First-principles data

| formula | symmetry | theory | remark | result |
|---|---|---|---|---|
| Li₂GeS₃ (lithium metathiogermanate) | #44 | r2SCAN | - | cell volume (Z = 2) 241.0 Å³ |
| Al1 O6 Y3 | #148 | r2SCANh | - | volume of the conventional unit cell (hexagonal axes) 778.2 Å³; number of atoms in the cell 60 |
| 1T-molybdenum disulfide | - | LDA | - | cell volume V (3 atoms) 49.34 Å³ |
| NiTeSe | P3m1 | r2SCAN+rVV10 | - | cell volume (Z = 1) 60.42 Å³ |
| As3 Fe1 O6 | #161 | r2SCAN+U | - | unit cell volume (hexagonal axes, Z = 6) 875.4 Å³ |
| ordered Ge₀.₅Si₀.₅S₂ | #82 | PET-MAD-S 1.6 (machine-learned potential) | - | unit cell volume (12 atoms) 279.9 Å³ |
| HfZrS4 | P-3m1 | r2SCAN+rVV10 | - | volume of the unit cell (6 atoms) 135.2 Å³ |
| Ag2LiAsSe4 | I-4 | HSE06 | - | unit cell volume 406.9 Å³; number of atoms in the cell 16 |
| Ga1 N8 Sc4 Y3 | #47 | r2SCAN+D3(BJ) | - | cell volume (Z = 1) 197.2 Å³ |
| Hf1 In1 Ir1 Ru1 | #131 | r2SCAN | - | volume of the conventional unit cell 133.3 Å³; number of atoms in the cell 8 |
| Al1 In5 P6 | #8 | PBE | - | unit cell volume 608.2 Å³; number of formula units Z 2 |
| Sr4Ag4Te3SBr4 | I4mm | r2SCAN | - | conventional cell volume (Z = 2) 889.1 Å³ |
| Lu1 Sn2 | #63 | r2SCAN+SOC | - | conventional cell volume (Z = 4) 299.4 Å³; volume per atom 24.95 Å³ |
| Ga3 O6 Sc1 | #155 | PBE | - | unit cell volume (hexagonal axes) 632.2 Å³; number of formula units Z 6; volume per atom 10.54 Å³ |
| Li₂TiF₆ (lithium hexafluorotitanate) | #162 | SevenNet-0+D3(BJ) (machine-learned potential) | - | volume of the unit cell (Z = 1) 92.78 Å³; volume per atom 10.31 Å³ |
| Fe1 Ru1 | #166 | PET-OMat-S (machine-learned potential) | not the ground state | volume of the unit cell (hexagonal axes, 6 atoms) 77.31 Å³ |
| KMo2O4F5 | P21/m | HSE06+D3 | - | conventional cell volume 345.4 Å³; number of atoms in the cell 24; volume per atom 14.39 Å³ |
| RuCuBi2O6 | R3 | LDA | not the ground state; doubtful | volume of the conventional unit cell (hexagonal axes, Z = 3) 355.6 Å³ |
| C1 Ni2 | #140 | r2SCAN | - | unit cell volume (12 atoms) 103.8 Å³ |
| F1 O4 Rb3 Se1 | #215 | PBEsol | - | unit cell volume 189.6 Å³; number of atoms in the cell 9 |
| HfSSe | P3m1 | PET-MAD-S 1.6+D3(BJ) (machine-learned potential) | - | volume of the unit cell 70.80 Å³; number of formula units Z 1 |
| Cd4 S3 Se1 | #160 | r2SCAN+rVV10 | - | cell volume (hexagonal axes) 620.2 Å³; number of formula units Z 3 |
| Mg₃V₂O₈ (magnesium orthovanadate) | #166 | r2SCAN | - | volume of the conventional unit cell (hexagonal axes) 435.2 Å³; number of formula units Z 3 |
| cesium tin(IV) iodide double perovskite | - | PET-MAD-S 1.6 (machine-learned potential) | - | volume of the unit cell 1617 Å³; number of formula units Z 4 |
| Ba1 Cu1 Ir2 | #160 | PBEsol | - | unit cell volume (hexagonal axes, 12 atoms) 266.1 Å³ |
| Mo1 P1 Ru1 | #189 | rMS-RPBEl | - | volume of the unit cell 121.3 Å³; number of atoms in the cell 9; volume per atom 13.48 Å³ |
| Au2 O3 Sn2 | #2 | r2SCAN+rVV10 | - | unit cell volume 825.4 Å³; number of formula units Z 8 |
| Ba1 Ni2 O7 Sn2 | #139 | optPBE-vdW | not the ground state | volume of the conventional unit cell (24 atoms) 304.7 Å³ |
| 1T'-tantalum ditelluride | #12 | r2SCAN+rVV10 | - | unit-cell volume (Z = 6) 480.6 Å³ |
| Cd1 In1 S1 Sb1 | #160 | r2SCAN0 | - | conventional cell volume (hexagonal axes) 359.0 Å³; number of atoms in the cell 12 |
| Cu1 Na2 Se4 Ta1 | #23 | HSE06 | - | unit cell volume 506.1 Å³; number of formula units Z 2; volume per atom 31.63 Å³ |
| Cu2 Y3 | #176 | PBEsol | - | cell volume V (Z = 2) 230.9 Å³; volume per atom 23.09 Å³ |